Q: What does r2SCAN give for monoclinic InCu3Cs2F12 in C2/m, monoclinic?
A: The calculated band gap is 0.00 eV.

Task: estimate the evGW0@r2SCAN result for monoclinic AuCl3 in P2_1/c, monoclinic (+2.25% biaxial strain in the (001) plane, other dimensions held).
Answer: calculated band gap 3.71 eV